Calculated properties

Ba8RhAg2Au (space group P2/m); r²SCAN; occupation n_5p per Ba atom 6.0; occupied Ba 5p band center relative to the Fermi level -14.52 eV; occupation n_4d per Rh atom 9.1; occupied Rh 4d band center relative to the Fermi level -1.91 eV; occupation n_4d per Ag atom 9.9; occupied Ag 4d band center relative to the Fermi level -5.22 eV
C12H14CoF2N2O8 (space group C2/m); r2SCAN+rVV10; mean combined spin moment of each Co atom and the polarization it induces 3 Bohr magnetons